Calculations on magnesium silicon nitride (P-6m2) with DFT (LDA) yield a conventional cell volume (Z = 1) of 50.06 Å³ and a volume per atom of 12.52 Å³.

With r²SCAN+rVV10, we obtain for CsRbAuAs (Ama2) a conventional cell volume (Z = 4) of 540.3 Å³ and a volume per atom of 33.77 Å³.

Calculations on Ni2WHf (Pmmm) with DFT (PBEsol) yield a conventional cell volume of 55.81 Å³ and a number of atoms in the cell of 4.

With r²SCAN+rVV10, we obtain for Cd2Sr2SbAsF2 (R3m) a conventional cell volume (hexagonal axes) of 566.9 Å³ and a number of atoms in the cell of 24.

Calculations on Zn5Hg3S8 (Pm) with DFT (LDA) yield a conventional cell volume of 332.5 Å³ and a number of formula units Z of 1.

Calculations on Tl4SI2 (Pbam) with r²SCAN+rVV10 yield a conventional cell volume of 514.9 Å³ and a number of formula units Z of 2.

With r²SCAN+rVV10, we obtain for SiCO4 (C2) a conventional cell volume of 2148 Å³ and a number of atoms in the cell of 156.

Calculations on ordered Ta0.5Nb0.5Sb (Imm2) with DFT (LDA) yield a conventional cell volume of 163.0 Å³ and a number of atoms in the cell of 8.

Calculations on Al4Sc2GaInO12 (P-1) with MACE-MPA-0 (machine-learned potential) yield a conventional cell volume of 213.9 Å³ and a number of formula units Z of 1.

Calculations on scheelite-type barium tungstate (I4_1/a) with HSE06+D3 yield a conventional cell volume (24 atoms) of 392.9 Å³.

With DFT (PBEsol), we obtain for Zr3Ag (I4/mmm) a conventional cell volume of 163.9 Å³ and a number of formula units Z of 2.

With DFT (PBEsol), we obtain for Ni2GeSi (Pmn2_1) a conventional cell volume of 99.70 Å³ and a number of formula units Z of 2.

With DFT (r2SCAN), we obtain for Mn3As2 (C2/m) a conventional cell volume (Z = 4) of 341.4 Å³.

Calculations on ordered Hf0.5Zr0.5 (P-6m2) with DFT (PBEsol) yield a conventional cell volume of 44.00 Å³, a number of atoms in the cell of 2 and a volume per atom of 22.00 Å³.

Calculations on CsNa2LaI6 (R3) with PET-OMat-S (machine-learned potential) yield a conventional cell volume (hexagonal axes, 30 atoms) of 1425 Å³.

With DFT (r2SCAN), we obtain for MnPdAl2 (I4/mmm) a conventional cell volume (Z = 2) of 113.0 Å³.

With PET-MAD-S 1.6 (machine-learned potential), we obtain for TiCdSeO6 (P-31c) a conventional cell volume (18 atoms) of 205.9 Å³.

Calculations on In2AsP (P-4m2) with hybrid DFT (HSE06) yield a conventional cell volume of 108.2 Å³ and a number of atoms in the cell of 4.

Calculations on GaSc4Te (Pnma) with DFT (r2SCAN) yield a conventional cell volume of 534.7 Å³, a number of formula units Z of 4 and a volume per atom of 22.28 Å³.

Calculations on TaNb4Ru5 (C2/m) with SevenNet-0 (machine-learned potential) yield a conventional cell volume (20 atoms) of 324.2 Å³.

With DFT (r2SCAN), we obtain for ordered AlSb0.5As0.5 (R-3m) a conventional cell volume (hexagonal axes, 24 atoms) of 647.0 Å³.

With DFT (r2SCAN), we obtain for Ti3RhCo2 (P4/mmm) (remark: doubtful) a conventional cell volume of 82.98 Å³ and a number of atoms in the cell of 6.

Calculations on Ir3CoMn4 (I4/mmm) with DFT (r2SCAN) yield a conventional cell volume of 214.4 Å³, a number of formula units Z of 2 and a volume per atom of 13.40 Å³.

With hybrid DFT (HSE06), we obtain for InLi5O4 (P2/m) a conventional cell volume of 91.02 Å³ and a number of formula units Z of 1.